1. YbH2P2O7 (C2/c): r2SCAN avg. Bader vol. (Yb) 15.7 Å^3, avg. Bader vol. (H) 1.3 Å^3, avg. Bader vol. (P) 2.9 Å^3, avg. Bader vol. (O) 17.3 Å^3